Calculated properties

With r²SCAN, we obtain for AlF3 (Pm-3m) a mean atoms-in-molecules (AIM) charge on Al of 2.66 e and a mean atoms-in-molecules (AIM) charge on F of -0.89 e.

Calculations on Mn<sub>7</sub>F<sub>16</sub> (C2/m, monoclinic) with r2SCAN+U yield a largest atom-resolved magnetic moment of 4.23 Bohr magnetons, a μ_0M_s of 0.88 T and a ferromagnetic stabilization energy relative to the lowest competing magnetic order of -7 meV per magnetic atom.

Calculations on Zr<sub>2</sub>O(0001) (P-31m, trigonal) with r²SCAN yield a WF of 3.87 eV.

With r2SCAN with HSE06 band edges, we obtain for In on Cd's site in CdZnGe2P4 (I-4) (in the growth that favours it most) a midgap formation energy of 0.14 eV.

With GGA-PBEsol, we obtain for SrCuF<sub>4</sub> (I4/mcm, tetragonal) a highest zone-center phonon frequency of the computed cell of 486.1 1/cm and a largest on-site spin moment of 0.709 Bohr magnetons.

Calculations on YCoGa<sub>2</sub> (Pnma, orthorhombic) with r²SCAN yield a net magnetization of 0.00 μB/atom.

With r²SCAN, we obtain for MgAg<sub>6</sub>In (P4/mmm, tetragonal) a V<sub>zz</sub> at the Mg nucleus of -0.45 ×10²¹ V/m², an EFG asymmetry parameter η at the Mg site of 0.00, an absolute value of the nuclear quadrupole coupling constant of magnesium of 2.14 MHz, a highest NQR transition frequency for Mg of 0.643 MHz, a V<sub>zz</sub> at the In nucleus of 2.56 ×10²¹ V/m² and an EFG asymmetry parameter η at the In site of 0.00.

With r²SCAN, we obtain for Pd5TlSe (P4/mmm) a V<sub>zz</sub> at the Tl nucleus of -1.74 ×10²¹ V/m², an EFG asymmetry parameter η at the Tl site of 0.00, a V<sub>zz</sub> at the Se nucleus of 3.16 ×10²¹ V/m² and an EFG asymmetry parameter η at the Se site of 0.00.

With r2SCAN+rVV10, we obtain for Fr<sub>2</sub>Tl<sub>3</sub>Cl<sub>5</sub> (C2/m, monoclinic) a mean Fr Bader volume of 43.4 Å^3, a mean Tl Bader volume of 33.8 Å^3 and a mean Cl Bader volume of 34.9 Å^3.

With Boltzmann equation in r2SCAN+rVV10, we obtain for chalcopyrite AgGaTe<sub>2</sub> a r2SCAN Boltzmann-transport lattice thermal conductivity anisotropy (highest/lowest direction) at room temperature of 1.02, a smallest principal value of the lattice thermal conductivity tensor at room temperature from the Boltzmann transport equation with r²SCAN of 1.50 W/mK, a r2SCAN+vdW average phonon linewidth-to-frequency ratio at room temperature of 3.3 % and a BTE-calculated mean phonon thermal conductivity κ<sub>ph</sub> at room temperature using the r²SCAN functional of 1.53 W/mK. Experimentally, it has a thermal conductivity of 1 W/(m K) (chalcopyrite, 300 K).

With r²SCAN, we obtain for Rb<sub>2</sub>ScNp<sub>3</sub>O<sub>12</sub> (R-3m, rhombohedral) a spin polarisation P(E<sub>F</sub>) of 99 %.

With GGA-PBEsol, we obtain for YSe<sub>2</sub> (C2/m, monoclinic) a volume per atom of 25.6 A^3/atom.